Formula, Symmetry, System, Functional, Remark, Result, experiment
monoclinic Ta2NiP, "P2_1/m, monoclinic", -, r2SCAN, -, 400–700 nm absorption cross section per volume of a sphere in water in the small-particle limit 12 μm²/μm³; 700–1350 nm absorption cross section per volume of a sphere in water in the small-particle limit 4.3 μm²/μm³, -
monoclinic Y2Mn2GeSiC, "Cm, monoclinic", -, r2SCAN, -, "Drude plasma energy ħΩ_p 1.88 eV; √⟨v_F²⟩ 2.25 ×10⁵ m/s; ρ0 × λ 33.4 ×10⁻¹⁶ Ω m²; smallest intraband plasma frequency 0.92 eV; ωp,max 2.45 eV; resistivity scaling figure of merit ρλ for the best axis 20.2 ×10⁻¹⁶ Ω m²", -
1T-HfSe2, -, Ta_Hf, r2SCAN+rVV10 with HSE06 band edges, -, unpaired electron number in the q = +1 state 0.00; unpaired electron number in the q = 0 state 1; unpaired electron number in the q = -1 state 2, -
hexagonal Co(0001)/trigonal GaPO4(0001) interface, -, -, r2SCAN+rVV10, -, minimum distance across the interface d_min 1.98 Å; dipole potential step across the interface -1.11 eV, -
monoclinic Ba5GeBr5, "C2/m, monoclinic", -, r2SCAN+rVV10, -, resistivity–mean free path product along the worst axis 75.8 ×10⁻¹⁶ Ω m², -
orthorhombic ZnAl4S7, "Pmn2_1, orthorhombic", T = 600 K, r2SCAN+rVV10, -, 50% thermal conductivity accumulation frequency 39 cm^-1; 90% thermal conductivity accumulation frequency 175 cm^-1, -
monoclinic Ba2SrCaSe4, "P2/m, monoclinic", -, r2SCAN and r2SCAN+rVV10, -, high-frequency dielectric constant 4.92; vibrational part of the static dielectric constant 6.72; refractive index (RI) 2.22; birefringence 0.012; electronic zero-frequency reflectivity R(0) 0.143; electronic polarizability volume 34.6 Å³ per formula unit, -
cubic Na, "Im-3m, cubic", -, LAK, -, C33 8.7 GPa; C44 6.2 GPa; C66 6.2 GPa, C44 = 4.2 GPa (bcc)
orthorhombic perovskite SrZrO3, "Pnma, orthorhombic", free carriers (electrons), HSE06+SOC, -, thermopower S with 1e+18 carriers/cm³ at 900 K -713 μV/K; thermopower S with 1e+19 carriers/cm³ at 900 K -515 μV/K; thermopower S with 1e+20 carriers/cm³ at 900 K -322 μV/K; thermopower S with 1e+21 carriers/cm³ at 900 K -152 μV/K, -
tetragonal Y2ScIn2, "P4/mbm, tetragonal", "(100) slab, 3.9 Å thick film", PBEsol, -, calculated electronic band gap 0.00 eV, -
tetragonal Ca2FeNi3Ge4, "P-4m2, tetragonal", -, r2SCAN, -, 4p orbital population per Ge atom (occupied states) 3.3; mean energy of the filled germanium 4p states measured from the Fermi level -3.22 eV, -
hexagonal ScMgZn4, "P6/mmm, hexagonal", -, r2SCAN, -, compression modulus 72 GPa, -
KBC, P-6m2, -, r2SCAN, -, calculated minimum vertical band gap 1.250 eV, -
Ta6Te3S, Amm2, "-3% uniaxial strain along [010], other dimensions held", r2SCAN+D3(BJ), doubtful, ΔE vs. the undeformed cell 14.82 meV per atom, -
HfZrZn17, R3m, -, r2SCAN, -, calculated electronic band gap 0.00 eV, -
triclinic C2H8Li2N10O3, "P-1, triclinic", -, r2SCAN+rVV10, -, hole effective mass mh* at 5° to the [10−1] axis 8.1 m_0; hole effective mass mh* at 22° to the [101] axis 26 m_0, -
monoclinic Ca3Ce2NpN6, "C2/m, monoclinic", -, r2SCAN, -, atomic volume 15.6 Å^3/atom, -
Y5PtTe4, I4/mmm, -, r2SCAN+rVV10, -, DOS at EF with SOC 0.45 per eV per atom, -
cubic Rh2CdIn, "Fm-3m, cubic", -, r2SCAN, -, density of states at the Fermi level 0.37 per eV per atom, -
monoclinic Au2SnS3, "Cc, monoclinic", -, PBEsol+D3(BJ), doubtful: it includes the strain energy of another functional's geometry, ΔEf -0.13 eV per atom, -
CuO, I4/m, at 600 K, r2SCAN, -, 50% thermal conductivity accumulation frequency 66 cm^-1; 90% thermal conductivity accumulation frequency 196 cm^-1, -
tetragonal VIr5, "P4/mmm, tetragonal", -, PBEsol+DMFT, -, largest paramagnetic-state d-shell local moment at long times 0.211 μB; max. instantaneous d moment 1.832 μB; quasiparticle mass enhancement 1/Z 1.072, -
triclinic C24H28Co2, "P-1, triclinic", -, r2SCAN+rVV10, -, minimum C–H interatomic distance 1.08 Å; nearest-neighbour C–C distance 1.42 Å; minimum Co–C interatomic distance 1.99 Å, -
rhombohedral Cd4TeSe3, "R3m, rhombohedral", "Li_Cd, 3a site, fractional coordinates 0, 0, 0.75, growth limit where the defect forms most readily", r2SCAN+rVV10 with HSE06 band edges, -, ΔEf(q = 0) with the Fermi energy at the VBM 0.67 eV; ΔEf(q = -1) with the Fermi energy at the VBM 0.75 eV, -